r2SCAN+U gives orthorhombic NiTeO4 (space group Imma, No. 74) a lattice vibrational entropy at 50 K of 6.6 J/(mol K), a lattice vibrational entropy at 100 K of 23.4 J/(mol K), a lattice vibrational entropy at 200 K of 64.2 J/(mol K), a lattice vibrational entropy at 298 K of 102.6 J/(mol K), a lattice vibrational entropy at 600 K of 190.8 J/(mol K) and a lattice vibrational entropy at 1000 K of 263.4 J/(mol K).
r2SCAN predicts that monoclinic dirubidium tungstate (Rb2WO4) (space group C2/m, No. 12) has a lattice vibrational entropy at 50 K of 41.3 J/(mol K), a lattice vibrational entropy at 100 K of 96.6 J/(mol K), a lattice vibrational entropy at 200 K of 173.6 J/(mol K), a lattice vibrational entropy at 298 K of 226.8 J/(mol K), a lattice vibrational entropy at 600 K of 333.9 J/(mol K) and a lattice vibrational entropy at 1000 K of 418.6 J/(mol K).
r2SCAN predicts that rhombohedral CaHf(SO4)3 (space group R3c, No. 161) has a lattice vibrational entropy at 50 K of 41 J/(mol K), a lattice vibrational entropy at 100 K of 110 J/(mol K), a lattice vibrational entropy at 200 K of 231 J/(mol K), a lattice vibrational entropy at 298 K of 330 J/(mol K), a lattice vibrational entropy at 600 K of 554 J/(mol K) and a lattice vibrational entropy at 1000 K of 748 J/(mol K).
r2SCAN+rVV10 predicts that trigonal SiH (space group P-3m1, No. 164) has a lattice vibrational entropy at 50 K of 3.2 J/(mol K), a lattice vibrational entropy at 100 K of 8.8 J/(mol K), a lattice vibrational entropy at 200 K of 19.6 J/(mol K), a lattice vibrational entropy at 298 K of 29.6 J/(mol K), a lattice vibrational entropy at 600 K of 53.4 J/(mol K) and a lattice vibrational entropy at 1000 K of 74.4 J/(mol K).
r2SCAN predicts that rhombohedral Ag3NSeO3 (space group R3c, No. 161) has a lattice vibrational entropy at 50 K of 49.6 J/(mol K), a lattice vibrational entropy at 100 K of 107.2 J/(mol K), a lattice vibrational entropy at 200 K of 189.6 J/(mol K), a lattice vibrational entropy at 298 K of 249.6 J/(mol K), a lattice vibrational entropy at 600 K of 372.8 J/(mol K) and a lattice vibrational entropy at 1000 K of 470.4 J/(mol K).
r2SCAN predicts that orthorhombic Sr2ZnO3 (space group Pnma, No. 62) has a lattice vibrational entropy at 50 K of 10.2 J/(mol K), a lattice vibrational entropy at 100 K of 40.2 J/(mol K), a lattice vibrational entropy at 200 K of 102.0 J/(mol K), a lattice vibrational entropy at 298 K of 150.0 J/(mol K), a lattice vibrational entropy at 600 K of 246.6 J/(mol K) and a lattice vibrational entropy at 1000 K of 321.0 J/(mol K).
r2SCAN predicts that monoclinic Sr2Pt(OH)8 (space group P21/c, No. 14) has a lattice vibrational entropy at 50 K of 23 J/(mol K), a lattice vibrational entropy at 100 K of 78 J/(mol K), a lattice vibrational entropy at 200 K of 190 J/(mol K), a lattice vibrational entropy at 298 K of 287 J/(mol K), a lattice vibrational entropy at 600 K of 507 J/(mol K) and a lattice vibrational entropy at 1000 K of 699 J/(mol K).
r2SCAN+U predicts that marokite (CaMn2O4) has a lattice vibrational entropy at 50 K of 4.9 J/(mol K), a lattice vibrational entropy at 100 K of 24.5 J/(mol K), a lattice vibrational entropy at 200 K of 77.7 J/(mol K), a lattice vibrational entropy at 298 K of 126.0 J/(mol K), a lattice vibrational entropy at 600 K of 231.7 J/(mol K) and a lattice vibrational entropy at 1000 K of 316.4 J/(mol K).
r2SCAN gives cubic Dy4CrGa12 (space group Im-3m, No. 229) a lattice vibrational entropy at 50 K of 76 J/(mol K), a lattice vibrational entropy at 100 K of 245 J/(mol K), a lattice vibrational entropy at 200 K of 493 J/(mol K), a lattice vibrational entropy at 298 K of 653 J/(mol K), a lattice vibrational entropy at 600 K of 944 J/(mol K) and a lattice vibrational entropy at 1000 K of 1158 J/(mol K).
r2SCAN gives cubic AgZnCr4Se8 (space group F-43m, No. 216) a lattice vibrational entropy at 50 K of 49 J/(mol K), a lattice vibrational entropy at 100 K of 160 J/(mol K), a lattice vibrational entropy at 200 K of 347 J/(mol K), a lattice vibrational entropy at 298 K of 475 J/(mol K), a lattice vibrational entropy at 600 K of 711 J/(mol K) and a lattice vibrational entropy at 1000 K of 888 J/(mol K).
r2SCAN gives hexagonal yttrium(III) nitride (YN) (space group P63/mmc, No. 194) a lattice vibrational entropy at 50 K of 2.2 J/(mol K), a lattice vibrational entropy at 100 K of 9.4 J/(mol K), a lattice vibrational entropy at 200 K of 26.8 J/(mol K), a lattice vibrational entropy at 298 K of 41.6 J/(mol K), a lattice vibrational entropy at 600 K of 72.8 J/(mol K) and a lattice vibrational entropy at 1000 K of 97.4 J/(mol K). Measurements on YN (Fm-3m) find a standard entropy of 37.7 J/(mol K) (298 K).
r2SCAN+rVV10 gives rhombohedral tungsten(IV) sulfide (WS2) a lattice vibrational entropy at 50 K of 4.8 J/(mol K), a lattice vibrational entropy at 100 K of 16.5 J/(mol K), a lattice vibrational entropy at 200 K of 43.8 J/(mol K), a lattice vibrational entropy at 298 K of 66.9 J/(mol K), a lattice vibrational entropy at 600 K of 114.6 J/(mol K) and a lattice vibrational entropy at 1000 K of 151.8 J/(mol K). In the lab, WS2 (P63/mmc) shows a standard entropy of 71.1 J/(mol K) (single crystal).
r2SCAN gives orthorhombic Ag2HgSiS4 (space group Pmn21, No. 31) a lattice vibrational entropy at 50 K of 66.4 J/(mol K), a lattice vibrational entropy at 100 K of 130.4 J/(mol K), a lattice vibrational entropy at 200 K of 227.2 J/(mol K), a lattice vibrational entropy at 298 K of 296.0 J/(mol K), a lattice vibrational entropy at 600 K of 427.2 J/(mol K) and a lattice vibrational entropy at 1000 K of 527.2 J/(mol K).
r2SCAN gives orthorhombic aluminium tetraoxycarbide (Al4CO4) (space group Cmc21, No. 36) a lattice vibrational entropy at 50 K of 2.7 J/(mol K), a lattice vibrational entropy at 100 K of 17.1 J/(mol K), a lattice vibrational entropy at 200 K of 62.1 J/(mol K), a lattice vibrational entropy at 298 K of 109.8 J/(mol K), a lattice vibrational entropy at 600 K of 230.4 J/(mol K) and a lattice vibrational entropy at 1000 K of 334.8 J/(mol K).
r2SCAN+rVV10 predicts that trigonal Mg2Ga2Se2S3 (space group P-3m1, No. 164) has a lattice vibrational entropy at 50 K of 22.5 J/(mol K), a lattice vibrational entropy at 100 K of 79.2 J/(mol K), a lattice vibrational entropy at 200 K of 186.3 J/(mol K), a lattice vibrational entropy at 298 K of 263.7 J/(mol K), a lattice vibrational entropy at 600 K of 413.1 J/(mol K) and a lattice vibrational entropy at 1000 K of 525.6 J/(mol K).
r2SCAN+rVV10 predicts that orthorhombic Rb2Mn3S4 (space group Ibam, No. 72) has a lattice vibrational entropy at 50 K of 42.3 J/(mol K), a lattice vibrational entropy at 100 K of 114.3 J/(mol K), a lattice vibrational entropy at 200 K of 229.5 J/(mol K), a lattice vibrational entropy at 298 K of 309.6 J/(mol K), a lattice vibrational entropy at 600 K of 460.8 J/(mol K) and a lattice vibrational entropy at 1000 K of 574.2 J/(mol K).
r2SCAN predicts that normal spinel dimagnesium titanate (Mg2TiO4) (space group Fd-3m, No. 227) has a lattice vibrational entropy at 50 K of 2.1 J/(mol K), a lattice vibrational entropy at 100 K of 13.3 J/(mol K), a lattice vibrational entropy at 200 K of 56.7 J/(mol K), a lattice vibrational entropy at 298 K of 100.8 J/(mol K), a lattice vibrational entropy at 600 K of 202.3 J/(mol K) and a lattice vibrational entropy at 1000 K of 286.3 J/(mol K). When it is measured, the standard entropy is 103.8 J/(mol K) (298 K).
r2SCAN predicts that monoclinic Tl2Cu2NpS4 (space group C2/m, No. 12) has a lattice vibrational entropy at 50 K of 77.4 J/(mol K), a lattice vibrational entropy at 100 K of 163.8 J/(mol K), a lattice vibrational entropy at 200 K of 288.9 J/(mol K), a lattice vibrational entropy at 298 K of 371.7 J/(mol K), a lattice vibrational entropy at 600 K of 523.8 J/(mol K) and a lattice vibrational entropy at 1000 K of 638.1 J/(mol K).
r2SCAN gives tetragonal HfZr3O8 (space group I-42m, No. 121) a lattice vibrational entropy at 50 K of 14 J/(mol K), a lattice vibrational entropy at 100 K of 56 J/(mol K), a lattice vibrational entropy at 200 K of 149 J/(mol K), a lattice vibrational entropy at 298 K of 229 J/(mol K), a lattice vibrational entropy at 600 K of 408 J/(mol K) and a lattice vibrational entropy at 1000 K of 553 J/(mol K).
r2SCAN+rVV10 predicts that Ag4Sn3Se8 (space group R-3m) has a lattice vibrational entropy at 50 K of 117 J/(mol K), a lattice vibrational entropy at 100 K of 280 J/(mol K), a lattice vibrational entropy at 200 K of 506 J/(mol K), a lattice vibrational entropy at 298 K of 648 J/(mol K), a lattice vibrational entropy at 600 K of 904 J/(mol K) and a lattice vibrational entropy at 1000 K of 1095 J/(mol K).
r2SCAN+rVV10 predicts that tetragonal Cs2SeBr4Cl2 (space group I4/mmm, No. 139) has a lattice vibrational entropy at 50 K of 89.1 J/(mol K), a lattice vibrational entropy at 100 K of 195.3 J/(mol K), a lattice vibrational entropy at 200 K of 333.0 J/(mol K), a lattice vibrational entropy at 298 K of 418.5 J/(mol K), a lattice vibrational entropy at 600 K of 573.3 J/(mol K) and a lattice vibrational entropy at 1000 K of 686.7 J/(mol K).
r2SCAN+rVV10 predicts that bismuthinite (bismuth sulphide) (Bi2S3) has a lattice vibrational entropy at 50 K of 33.5 J/(mol K), a lattice vibrational entropy at 100 K of 77.0 J/(mol K), a lattice vibrational entropy at 200 K of 144.5 J/(mol K), a lattice vibrational entropy at 298 K of 190.0 J/(mol K), a lattice vibrational entropy at 600 K of 274.5 J/(mol K) and a lattice vibrational entropy at 1000 K of 337.5 J/(mol K). Measurements on it find a standard entropy of 200.4 J/(mol K) (bismuthinite, 298 K).
r2SCAN gives cubic Cu2ZnO4 (space group Fd-3m, No. 227) a lattice vibrational entropy at 50 K of 4.9 J/(mol K), a lattice vibrational entropy at 100 K of 23.1 J/(mol K), a lattice vibrational entropy at 200 K of 73.5 J/(mol K), a lattice vibrational entropy at 298 K of 121.1 J/(mol K), a lattice vibrational entropy at 600 K of 226.1 J/(mol K) and a lattice vibrational entropy at 1000 K of 310.8 J/(mol K).
r2SCAN+U gives monoclinic ZnMnCr2F8 (space group C2/m, No. 12) a lattice vibrational entropy at 50 K of 23 J/(mol K), a lattice vibrational entropy at 100 K of 85 J/(mol K), a lattice vibrational entropy at 200 K of 210 J/(mol K), a lattice vibrational entropy at 298 K of 306 J/(mol K), a lattice vibrational entropy at 600 K of 499 J/(mol K) and a lattice vibrational entropy at 1000 K of 648 J/(mol K).